Computed values

At the r2SCAN+rVV10 level, BaAuSb2 (barium gold antimonide) (space group No. 63) shows an ε_2^inter(3 eV) of 13 and an ε_2^inter(5 eV) of 6.6. At the r2SCAN level, AlGa2RuSc3Ge2 (space group No. 38) shows an ε_2^inter(3 eV) of 21 and an ε_2^inter(5 eV) of 11. According to r2SCAN, Ta3Sb (space group Pm-3n) has an ε_2^inter(0.5 eV) of 76, an ε_2^inter(0.75 eV) of 54, an ε_2^inter(1 eV) of 37, an ε_2^inter(1.25 eV) of 30, an ε_2^inter(1.5 eV) of 27 and an ε_2^inter(2 eV) of 24. According to r2SCAN, Zr4C2P (space group No. 63) has an ε_2^inter(3 eV) of 12 and an ε_2^inter(5 eV) of 9.1. According to r2SCAN+rVV10, Ag2HgSnSe2S2 (space group Fmm2) has an ε_2^inter(0.5 eV) of 2.7, an ε_2^inter(0.75 eV) of 2.8, an ε_2^inter(1 eV) of 2.8, an ε_2^inter(1.25 eV) of 2.9, an ε_2^inter(1.5 eV) of 3.6 and an ε_2^inter(2 eV) of 4.7. At the r2SCAN level, YAgAs2 (yttrium silver arsenide) (space group No. 62) shows an ε_2^inter(0.5 eV) of 13, an ε_2^inter(0.75 eV) of 12, an ε_2^inter(1 eV) of 14, an ε_2^inter(1.25 eV) of 19, an ε_2^inter(1.5 eV) of 19 and an ε_2^inter(2 eV) of 20. According to r2SCAN, Eu3Ta2N6 (europium tantalum nitride) (space group No. 139) has an ε_2^inter(3 eV) of 4.5 and an ε_2^inter(5 eV) of 8.4. According to r2SCAN, the Ba-Ga-Al compound Ba2Ga2Al (space group No. 12) has an ε_2^inter(3 eV) of 15 and an ε_2^inter(5 eV) of 4.3.